DFT results

compound, space group, functional, result
potassium lithium gallium fluoride K2LiGaF6, Fm-3m, GGA-PBEsol, V/N 12.6 Å^3/atom
potassium plutonium zirconium oxide K4Pu3ZrO12, Im-3m, r²SCAN, E_hull 32 meV atom⁻¹; atomisation energy per atom 5.44 eV atom⁻¹; crystallographic density D_x 6.50 g/cc; formation energy with SOC -2.862 eV atom⁻¹
TlGaSSe, P63mc, HSE06+D3(BJ), lowest ω_opt(Γ) (< 0 if imaginary) 20.01 1/cm
bismuth molybdenum oxide BiMoO4, P-1, r2SCAN+rVV10, max. atomic moment 0.42 Bohr magnetons; Fermi-level spin polarization magnitude 0.00 %